Simulation summary

With HSE06, we obtain for NiLu2S4 (No. 227) (remark: not the ground state) a magnetic moment of 2.00 μB/formula unit. With r2SCAN, we obtain for Li2MgTa2O7 (No. 2) a magnetic moment of 0.00 μB/formula unit.